Computed values

Crystal; Space group; Case; Theory; Cell volume per atom [A^3/atom]
Ag₇BeCdIn₂₃As₁₆Se₁₆; P4̄2m; -; HSEsol; 27.2
Lu₂S₃ (lutetium(III) sulfide); R3̄m; -; rev-vdW-DF2; 23.6
SrPtO₃; P6₃mc; -; r2SCAN; 14.5
Cu₃GaSe₄; I4̄2m; -; r2SCAN; 21.0
Si₅C₃; R3m; -2% uniaxial strain along [0001]; MACE-MPA-0 (machine-learned potential); 12.2
LuGaO; C2/c; -; r2SCAN; 16.0
Ga₄Bi₃As; P4̄3m; -; r²SCAN+rVV10; 29.1
CrRu2MoN4; P3m1; -; PBEsol; 9.3
TiNbRh6In4; Cmmm; -; SevenNet-l3i5 (machine-learned potential); 16.8
ordered Sn₀.₂Si₀.₈C; R3m; -; PET-OMat-S+D3(BJ) (machine-learned potential); 11.3
Ge3TeSe2; P3m1; -; rev-vdW-DF2; 24.5
Hf₀.₇₅Ti₀.₂₅Si₂; Cmcm; random solid solution; r2SCAN; 15.7